Simulation summary

r²SCAN+D4 gives rhombohedral LaAlO3 (space group R-3c) a volume of the conventional unit cell (hexagonal axes) of 324.8 Å³, a number of atoms in the cell of 30 and a volume per atom of 10.83 Å³.
HSE12 gives AgGa₇ intermetallic (space group Fm3̄m) a unit cell volume of 578.3 Å³ and a number of formula units Z of 4.
PET-OMat-S+D3(BJ) (machine-learned potential) predicts that SrGaP (space group P3m1) has a unit-cell volume of 71.37 Å³ and a number of atoms in the cell of 3.
PET-MAD-S 1.6 (machine-learned potential) predicts that LiScTaCoCu₂Al₃ (space group Pm) has a unit cell volume (Z = 1) of 135.2 Å³.
DFT (PBEsol) gives CsAgSn₂O₃ (cesium silver tin oxide) (space group C2) a volume of the unit cell (Z = 4) of 629.2 Å³.
r²SCAN+U predicts that betaII-Li₂FeSiO₄ has a unit cell volume of 164.2 Å³, a number of atoms in the cell of 16 and a volume per atom of 10.26 Å³.
DFT (r2SCAN) predicts that Sn(CO3)2 (space group P21/c) has a unit-cell volume (Z = 2) of 203.6 Å³ and a volume per atom of 11.31 Å³.
MACE-MPA-0+D3(BJ) (machine-learned potential) predicts that Cd4AsSe2I (space group Fmm2) has a unit cell volume of 996.2 Å³ and a number of formula units Z of 4.
DFT (PBEsol) predicts that B19 TiNi (remark: doubtful: it relaxed to a cell whose proportions differ from the given one's by over 8%) has a unit cell volume of 51.92 Å³ and a number of formula units Z of 2.
r²SCAN+SOC predicts that ordered Ga₀.₅In₀.₅As₀.₅P₀.₂₅Sb₀.₂₅ (space group P2) has a unit cell volume (8 atoms) of 210.8 Å³.
SevenNet-0 (machine-learned potential) gives RuPdPt6Ge4 (space group Pm) a volume of the unit cell (Z = 1) of 187.6 Å³.
r²SCAN+D4 gives Tl₃VS₄ (thallium vanadium sulfide) (space group I4̄3m) a unit cell volume of 428.8 Å³ and a number of formula units Z of 2.
DFT (PBEsol) predicts that ordered Mg₀.₅Zn₀.₅O (space group R3m) has a unit-cell volume (hexagonal axes) of 142.3 Å³, a number of atoms in the cell of 12 and a volume per atom of 11.86 Å³.
r²SCAN+rVV10 predicts that Co₂TaGa intermetallic (space group Fm3̄m) has a unit cell volume (16 atoms) of 204.8 Å³.
PET-OMat-S (machine-learned potential) predicts that Cs₂SeCl₆ (space group Fm3̄m) has a cell volume V of 1211 Å³, a number of atoms in the cell of 36 and a volume per atom of 33.63 Å³.
PET-OMat-S (machine-learned potential) predicts that Ru₉Ni intermetallic (space group P6̄m2) has a volume of the unit cell of 135.4 Å³, a number of formula units Z of 1 and a volume per atom of 13.54 Å³.
HISS predicts that CdScSe₂ (cadmium scandium selenide) (space group R3̄m) has a cell volume V (hexagonal axes) of 277.4 Å³, a number of atoms in the cell of 12 and a volume per atom of 23.12 Å³.
DFT (r2SCAN) gives BaPt₅ intermetallic (space group P6/mmm) a unit cell volume of 116.2 Å³ and a number of atoms in the cell of 6.
DFT (PBE) predicts that BiPd intermetallic (space group P6₃/mmc) has a cell volume of 93.04 Å³ and a number of formula units Z of 2.
PET-OMAD-S (machine-learned potential) predicts that K₂MoO₄ (potassium molybdenum oxide) (space group C2/m) has a unit cell volume (28 atoms) of 503.6 Å³ and a volume per atom of 17.99 Å³.
DFT (r2SCAN) predicts that YRuSi (yttrium ruthenium silicide) (space group P4/nmm) has a volume of the conventional unit cell of 115.0 Å³ and a number of formula units Z of 2.
PET-OMat-S (machine-learned potential) gives Cr₃Fe₃Ge₂ (chromium iron germanide) (space group Amm2) a cell volume V of 196.5 Å³, a number of atoms in the cell of 16 and a volume per atom of 12.28 Å³.
r²SCAN+rVV10 predicts that NaGeAsS4 (space group Cmcm) has a volume of the conventional unit cell (Z = 4) of 667.0 Å³.
r²SCAN+rVV10 gives NbPo₃ (space group Cmcm) a volume of the conventional unit cell of 470.6 Å³ and a number of atoms in the cell of 16.